Computed values

PBEsol gives rhombohedral Mg₂PtGaO₆ (R3) an electronic DOS in a window of about ±0.4 eV centered on the Fermi energy of 0.438 states/eV per atom, a modulus of rigidity (Hill average) of 78.40 GPa, an E_Hill of 205.9 GPa, a stiffness matrix element C11 of 299.1 GPa, a stiffness matrix element C12 of 140.0 GPa and a stiffness matrix element C13 of 130.3 GPa. r2SCAN+rVV10 and r2SCAN gives tetragonal MgHg₂CdS₄ (I4̄2m) a phonon frequency ω of the mode with the highest Raman intensity of 55 1/cm, an area percentage of the strongest Raman peak of 36, an absolute Raman scattering efficiency of the strongest line of 630 ×10⁻⁹ per cm per sr, a Raman efficiency (total) of 1700 ×10⁻⁹ per cm per sr and an orientationally averaged clamped-ion permittivity of 6.24.